Formula & Symmetry & Method & Result \\
\hline
K$_2$PdC$_2$ & P$\bar{3}$m1 & GGA-PBEsol & unit-cell volume 116.1 Å³; number of atoms in the cell 5 \\
AuIn$_{16}$Ge$_{16}$Te$_{47}$ & Cm & r2SCAN+rVV10 & cell volume 5074 Å³; number of atoms in the cell 160 \\
NaIn$_2$TiBr$_6$ & P$\bar{1}$ & r2SCAN+U+rVV10 & unit cell volume 301.7 Å³; number of formula units Z 1 \\
Pb$_5$Sn$_2$Se$_7$ & Immm & GFN1-xTB (tight binding) & volume of the conventional unit cell (Z = 2) 695.6 Å³ \\
Pb4Hg2S3Se3 & C2/m & r²SCAN & conventional cell volume 627.6 Å³; number of formula units Z 2 \\
AmV$_2$(P$_2$O$_7$)$_2$ & P$\bar{1}$ & r2SCAN+U & unit cell volume (Z = 1) 257.5 Å³ \\
MgMn2O4 & I41/amd & r2SCAN+U+rVV10 & unit cell volume (28 atoms) 303.2 Å³ \\
Li$_5$Ni$_3$O$_8$ & R$\bar{3}$m & r2SCANh & unit cell volume (hexagonal axes, Z = 3) 378.2 Å³ \\
VW & Pm$\bar{3}$m & HISS & unit-cell volume 28.37 Å³; number of atoms in the cell 2; volume per atom 14.19 Å³ \\
AgZn$_4$ & C2/m & MACE-MPA-0 (machine-learned potential) & unit-cell volume 154.4 Å³; number of formula units Z 2 \\
C$_{26}$H$_{32}$CaN$_2$O$_{14}$P$_2$ & P$\bar{1}$ & r2SCAN+rVV10 & unit cell volume 706.9 Å³; number of atoms in the cell 77 \\
LuScAl$_2$O$_6$ & P2$_1$/c & GGA-PBEsol & conventional cell volume (Z = 2) 220.3 Å³ \\
Cs$_3$Rb$_3$Cl$_3$IBr$_2$ & Cmm2 & PET-OMAD-S (machine-learned potential) & unit cell volume 839.5 Å³; number of formula units Z 2; volume per atom 34.98 Å³ \\
Mg$_8$Be$_8$Sn$_{16}$BiP$_{31}$ & P1 & r2SCANh & conventional cell volume (64 atoms) 1438 Å³; volume per atom 22.47 Å³ \\
PbB$_2$SnO$_6$ & R$\bar{3}$ & GGA-PBE & volume of the unit cell (hexagonal axes, Z = 3) 374.5 Å³; volume per atom 12.48 Å³ \\
Pt$_2$CdSn & P$\bar{6}$m2 & PET-OMAD-S (machine-learned potential) & unit-cell volume 79.56 Å³; number of formula units Z 1 \\
Y3TaO7 & C2221 & MACE-MPA-0+D3(BJ) (machine-learned potential) & volume of the conventional unit cell 590.5 Å³; number of formula units Z 4 \\
NaV2O4 & C2/c & HSE & unit cell volume (28 atoms) 330.4 Å³; volume per atom 11.80 Å³ \\
Ir$_2$AlGa & P4/mmm & DFT-LDA & unit-cell volume 53.32 Å³; number of atoms in the cell 4 \\
Al$_2$Te$_3$ & C2/m & r2SCAN+rVV10 & volume of the conventional unit cell 659.4 Å³; number of formula units Z 4 \\
RuAl5 & Pmmm & DFT-LDA & volume of the unit cell (Z = 1) 87.61 Å³ \\
Mg3NiSc4 & Im-3m & BEEF-vdW & cell volume (Z = 2) 337.1 Å³; volume per atom 21.07 Å³ \\
Ti$_5$RhPd$_4$ & P4/mmm & r2SCAN+D3(BJ) & unit cell volume 149.4 Å³; number of formula units Z 1 \\
RuPt & R$\bar{3}$m & TPSS & unit cell volume (hexagonal axes) 86.53 Å³; number of formula units Z 3 \\
Mn$_2$Fe$_3$Zn$_3$ & Pmmm & MACE-MPA-0 (machine-learned potential) & conventional cell volume (Z = 1) 102.7 Å³ \\
half-Heusler YbPtSb & - & r²SCAN & unit cell volume 283.3 Å³; number of formula units Z 4 \\
Sn4PbSi3 & R3m & HISS & unit cell volume (hexagonal axes) 699.2 Å³; number of atoms in the cell 24 \\
YGeH & Cmcm & r²SCAN & cell volume V (Z = 4) 187.2 Å³ \\
Li$_2$BaS$_2$ & I4/mmm & HSE & unit cell volume 201.1 Å³; number of formula units Z 2 \\
C24H20O2N8S16 & P-1 & HSE06+D3 & volume of the conventional unit cell (70 atoms) 935.9 Å³ \\
YAu5As & P4/mmm & GGA-PBEsol & cell volume (Z = 1) 136.9 Å³ \\
CuAu-ordered InGaP$_2$ & - & MACE-MPA-0 (machine-learned potential) & unit cell volume 95.10 Å³; number of formula units Z 1; volume per atom 23.77 Å³ \\